KMgP (P4/nmm, #129), (001) surface plane; r2SCAN+rVV10; surface ionization energy: 2.06 eV